Simulation summary

GaIr3La2 (R-3m, no. 166) by r2SCAN meta-GGA => E_f -0.80 eV/atom
Co17Sc2 (R-3m, no. 166) by r2SCAN meta-GGA => E_f -0.07 eV/atom
RhVMg (P4/nmm, no. 129) by r2SCAN meta-GGA => E_f -0.43 eV/atom
MnMgO2 (P21/m, no. 11) by r2SCAN+U => E_f -2.49 eV/atom
Sr4ZrPb3O12 (P-1) by rSCAN (remark: doubtful: it includes the strain energy of another functional's geometry) => E_f -2.40 eV/atom
TiCrSe4 (P2/m, no. 10) by r2SCAN+rVV10 => E_f -0.97 eV/atom
HfIn2S3 (P21/m, no. 11) by r2SCAN meta-GGA => E_f -1.12 eV/atom
Be4SiN4 (P2/m, no. 10) by r2SCAN meta-GGA => E_f -0.99 eV/atom